DFT results

## Cs2LiGdCl6 elpasolite
r2SCAN+rVV10 results
effective DOS N_v (T = 300 K): 5.7e+20 cm^-3
energy separation to the next valence band of the same spin: 0.00 eV
energy distance to the opposite-spin VBM: 0.00 eV